Task: estimate the r2SCAN+rVV10 result for 1T-PtTe2.
Answer: resistivity × MFP, worst axis 20.2 ×10⁻¹⁶ Ω m²

Q: What does r2SCAN give for SrSeO4 [#63]?
A: The C44 is 23.5 GPa, the C55 is 5.2 GPa and the C66 is 15.8 GPa.

Task: estimate the PET-OMat-S (machine-learned potential) result for Sc2Pd11AuIn2 [#139].
Answer: ΔE_f -0.67 eV per atom

Q: What does r2SCAN give for Mg2Nb2Ir3 [#166]?
A: The interband contribution to ε_2 at 3 eV is 19 and the interband contribution to ε_2 at 5 eV is 13.

Q: What does r2SCAN give for TaNb3Mo4 [#47] (uniaxial strain ∥ [010]: +0.8%)?
A: The minimum optical phonon frequency ω_min at the Γ point (imaginary modes negative) is 92.38 cm⁻¹.

Task: estimate the r2SCAN result for Ca6AgIn2 [P42/mnm].
Answer: incompressibility 30 GPa

Q: What does r2SCAN give for Zr2Ir3Ge [#166]?
A: The interband ε_2 averaged over 800–2500 nm is 41.

Task: estimate the TPSS result for SrAgTeBr [P4/nmm] (on the lattice of SrAgTeCl).
Answer: theoretical lowest direct band-gap energy E_dir 1.592 eV